Computed values

calcium tin antimonide Ca5Sn2Sb [#140] by DFT-r2SCAN -> maximum integrated spin magnetization within an atomic sphere 0.05 Bohr magnetons
cobalt aluminum iridium oxide CoAlIrO6 [#163] by r2SCAN+U -> maximum integrated spin magnetization within an atomic sphere 2.65 Bohr magnetons, altermagnetic stabilisation energy, min E_other − min E_AM -39 meV per magnetic atom